Within rev-vdW-DF2, α-INTi (space group #59) is found to have a magnetic moment of 0.0 μ_B/atom.

BaGaSrZn (space group #160) was studied in r²SCAN+rVV10, where its magnetic moment equals 0.2 μ_B/atom.